Calculated properties

Ba2Sr3V3O13 (space group P-1) / r²SCAN+U / unit-cell volume (Z = 2): 672.0 Å³
Be2 P3 Sb1 Sn2 (space group C2, no. 5) / r2SCAN / volume of the conventional unit cell: 347.5 Å³ / number of formula units Z: 2
CaMg3La2Pt4 (space group C222) / N12 / unit-cell volume (Z = 2): 436.1 Å³
α-Ti (space group P63/mmc, no. 194) / PBEsol / unit cell volume: 33.44 Å³ / number of atoms in the cell: 2
Hf2Sn3S10 (space group P-3m1) / vdW-DF3-opt1 / unit cell volume: 334.5 Å³ / number of atoms in the cell: 15
Ag2 Pd1 Sn1 (space group Pmmn, no. 59) / LDA / unit cell volume: 133.3 Å³ / number of formula units Z: 2 / volume per atom: 16.66 Å³
Bi1 Sc4 Se2 Te1 (space group I-4m2, no. 119) / r2SCAN / conventional cell volume (16 atoms): 377.1 Å³ / volume per atom: 23.57 Å³
Fe7 Pd1 (space group R-3m, no. 166) / PBEsol / conventional cell volume (hexagonal axes): 281.8 Å³ / number of formula units Z: 3 / volume per atom: 11.74 Å³